lead monoxide (PbO) (Pnma) by LDA -> softest optical mode frequency at q = 0 (negative if unstable) 17.92 cm-1
NbCdBr4 (C2/m), same cell size and shape as NbCdI4 by r2SCAN+D3(BJ) -> softest optical mode frequency at q = 0 (negative if unstable) 42.04 cm-1